We ran DFT (r2SCAN) on Zr₂PtGa in P2₁/m and found that its ε_1 at 633 nm is -0.87 and its ε″(633 nm) is 18.
We ran DFT (r2SCAN) on Ca₂IrPtSn₄ in Amm2 and found that its ε_1 at 633 nm is 3.6 and its ε″(633 nm) is 17.
When NiPd₄AlP in P4/mmm is calculated with DFT (r2SCAN), the ε_1 at 633 nm is -11 and the ε″(633 nm) is 24.
When RuRhIn₂ in Fm3̄m is calculated with DFT (r2SCAN), the ε_1 at 633 nm is 3.3 and the ε″(633 nm) is 20.
We ran DFT (r2SCAN) on MgNi₂RuC in P4/mmm and found that its ε_1 at 633 nm is -5.2 and its ε″(633 nm) is 22.
We ran DFT (r2SCAN) on InGa4Sn in P6/mmm and found that its ε_1 at 633 nm is -21 and its ε″(633 nm) is 35.
When La₂PtZn₃ in Pmm2 is calculated with DFT (r2SCAN), the ε_1 at 633 nm is -9.7 and the ε″(633 nm) is 11.
We ran DFT (r2SCAN) on Pa in I4/mmm and found that its ε_1 at 633 nm is -24 and its ε″(633 nm) is 29.
We ran DFT (r2SCAN) on Ca₅ZnPb₃ in P6₃/mcm and found that its ε_1 at 633 nm is -0.49 and its ε″(633 nm) is 18.
When La₅Cu in P4/mmm is calculated with DFT (r2SCAN), the ε_1 at 633 nm is -7.7 and the ε″(633 nm) is 21.
When W₂Ru₅ZnB₂ in P4/mbm is calculated with DFT (r2SCAN), the ε_1 at 633 nm is 8.9 and the ε″(633 nm) is 27.
We ran DFT (r2SCAN) on CaCu₄Zn in F4̄3m and found that its ε_1 at 633 nm is -7.3 and its ε″(633 nm) is 20.
We ran DFT (r2SCAN) on Y₄PtIn₁₂ in Im3̄m and found that its ε_1 at 633 nm is -6.4 and its ε″(633 nm) is 29.
We ran r2SCAN+U on LaCu3Mn4O12 in Im-3 and found that its ε_1 at 633 nm is 5.7 and its ε″(633 nm) is 2.9.
When Ti4CoPd3 in P4/mmm is calculated with DFT (r2SCAN), the ε_1 at 633 nm is -3.0 and the ε″(633 nm) is 15.
When Am₂O₂Cl in P3̄m1 is calculated with DFT (r2SCAN), the ε_1 at 633 nm is 4.9 and the ε″(633 nm) is 1.2.
When BaCa₂Zn₄ in Immm is calculated with DFT (r2SCAN), the ε_1 at 633 nm is -13 and the ε″(633 nm) is 10.
We ran DFT (r2SCAN) on ScIr₂Al in P4/mmm and found that its ε_1 at 633 nm is 6.1 and its ε″(633 nm) is 23.
When La₆RhPt₅ in C2/m is calculated with DFT (r2SCAN), the ε_1 at 633 nm is -14 and the ε″(633 nm) is 25.
When La₃Rh₃Ga₂ in Cmcm is calculated with DFT (r2SCAN), the ε_1 at 633 nm is 0.16 and the ε″(633 nm) is 19.
When Ca₆Au₅Sn in Immm is calculated with DFT (r2SCAN), the ε_1 at 633 nm is -10 and the ε″(633 nm) is 5.6.
When NiZnGe in F4̄3m is calculated with DFT (r2SCAN), the ε_1 at 633 nm is -4.8 and the ε″(633 nm) is 8.4.
When Sr₂CaPt₇B₂ in R3̄m is calculated with DFT (r2SCAN), the ε_1 at 633 nm is -8.2 and the ε″(633 nm) is 16.
We ran DFT (r2SCAN) on Sc2Co3Si4 in Cmce and found that its ε_1 at 633 nm is 2.1 and its ε″(633 nm) is 16.
When Sc₃Pd₄In₂ in P3̄m1 is calculated with DFT (r2SCAN), the ε_1 at 633 nm is -2.8 and the ε″(633 nm) is 11.
We ran DFT (r2SCAN) on Ca3PtGe3 in C2/m and found that its ε_1 at 633 nm is 9.4 and its ε″(633 nm) is 12.
When Fe₂Ni in Cmcm is calculated with DFT (r2SCAN), the ε_1 at 633 nm is -2.9 and the ε″(633 nm) is 19.
When Sc₂VAuN in P4/mmm is calculated with DFT (r2SCAN), the ε_1 at 633 nm is 0.19 and the ε″(633 nm) is 17.
We ran DFT (r2SCAN) on La6CoRhIr2 in R3 and found that its ε_1 at 633 nm is 2.2 and its ε″(633 nm) is 18.
We ran DFT (r2SCAN) on Ba₂In₂Sn₅ in P4/mmm and found that its ε_1 at 633 nm is -15 and its ε″(633 nm) is 19.
When MgTaB4 in Immm is calculated with DFT (r2SCAN), the ε_1 at 633 nm is 0.13 and the ε″(633 nm) is 17.
When AlTi4N3 in P63/mmc is calculated with DFT (r2SCAN), the ε_1 at 633 nm is -10 and the ε″(633 nm) is 30.